## lithium calcium phosphide (Li3CaP2) (space group Immm, #71)
r2SCAN results
volume of the conventional unit cell (Z = 4): 410.4 Å³

## NaNSiO (space group R3m, #160)
vdW-DF2 results
volume of the conventional unit cell (hexagonal axes): 209.7 Å³
number of formula units Z: 3
volume per atom: 17.47 Å³

## yttrium rhodium carbide (YRhC) (space group P4_2/mmc, #131)
PET-OMat-S (machine-learned potential) results
volume of the conventional unit cell (6 atoms): 99.58 Å³

## rock-salt MgS (space group Fm-3m)
HSE06 results
volume of the conventional unit cell: 140.6 Å³
number of formula units Z: 4

## mercury gallium telluride (HgGa2Te4) (space group I-4, #82)
PET-OMat-S (machine-learned potential) results
volume of the conventional unit cell (Z = 2): 473.8 Å³

## Nb3V5 intermetallic (space group Cmmm, #65)
r2SCAN+D3(BJ)-ATM results
volume of the conventional unit cell: 239.0 Å³
number of atoms in the cell: 16

## GaSiO3 (space group P-31m)
r2SCAN+D4 results
volume of the conventional unit cell (Z = 2): 113.3 Å³

## 1T-NbS2 (space group P-3m1)
r2SCAN+rVV10 results
volume of the conventional unit cell (3 atoms): 58.54 Å³
volume per atom: 19.51 Å³

## Pt3Cu2 intermetallic (space group C2/m, #12)
PET-OMat-S (machine-learned potential) results
volume of the conventional unit cell: 142.8 Å³
number of atoms in the cell: 10

## bcc Cs
SevenNet-l3i5 (machine-learned potential) results
remark: doubtful: the result may have an error that comes from the set-up or the analysis
volume of the conventional unit cell (2 atoms): 216.7 Å³

## MoRu2Al (space group P4/mmm)
r2SCAN results
volume of the conventional unit cell (4 atoms): 55.61 Å³

## Ba2Sr8Mg intermetallic (space group C2/m, #12)
PBEsol results
volume of the conventional unit cell: 1089 Å³
number of atoms in the cell: 22
volume per atom: 49.49 Å³

## Ti3MoGa2 (space group P2/m)
PBEsol results
volume of the conventional unit cell (Z = 1): 91.43 Å³

## copper gold selenide (Cu2AuSe2) (space group P2_1/c, #14)
r2SCAN+rVV10 results
volume of the conventional unit cell: 187.3 Å³
number of atoms in the cell: 10

## NbWAl intermetallic (space group Cmcm, #63)
PBEsol results
volume of the conventional unit cell (Z = 4): 192.6 Å³
volume per atom: 16.05 Å³

## Ca2TeSe (space group P4/nmm, #129)
PBE+D3(BJ) results
volume of the conventional unit cell: 454.9 Å³
number of formula units Z: 4
volume per atom: 28.43 Å³